Compound & Space group & Functional & Magnetization M [μB/atom] \\
\hline
VP2O7 & P2_1 & DFT-r2SCAN & 0.10 \\
KBaSb & Pnma & DFT-r2SCAN & 0.00 \\
YPb & Cmcm & DFT-r2SCAN & 0.00 \\
HfSn & P2_13 & DFT-r2SCAN & 0.00 \\
Rb2CoFeS4 & C2 & DFT-r2SCAN & 0.12 \\
NbO2Br & P2_1/m & HSE06+D3 & 0.00 \\
AgZrCl7 & C2/m & r2SCAN+rVV10 & 0.00 \\
Mn2NH & P-3m1 & DFT-r2SCAN & 0.00 \\
Heusler LiAg2Sn & Fm-3m & DFT-PBE & 0.00 \\
YBi2O4Br & P4/mmm & DFT-r2SCAN & 0.00 \\
LiSc2Ir & Fm-3m & DFT-PBE & 0.00 \\
Y3CI3 & P-31m & DFT-r2SCAN & 0.11 \\
Ag3P2Te & P21/c & DFT-r2SCAN & 0.00 \\
MnCl2 & Pn-3m & r2SCAN+U+rVV10 & 0.00 \\
Ag2ZnI4 & Pmn21 & r2SCAN+rVV10 & 0.00 \\
LiBiMgO4 & Imma & DFT-r2SCAN & 0.00 \\
LiNbN2 & Fdd2 & r2SCANh & 0.00 \\
KBiF6 & Pmn2_1 & r2SCAN+rVV10 & 0.00 \\
Ta2TcOs & Fm-3m & DFT-r2SCAN & 0.00 \\
RbHSO4 & P1 & DFT-HSE06 & 0.00 \\
GeH4 & I4_1/a & r2SCAN+D4 & 0.00 \\
Ti2Cu5In & P4/mmm & DFT-r2SCAN & 0.00 \\
Zn2Te & Fm-3m & r2SCAN+rVV10 & 0.00 \\
MnAgAu & Pnma & DFT-r2SCAN & 1.40 \\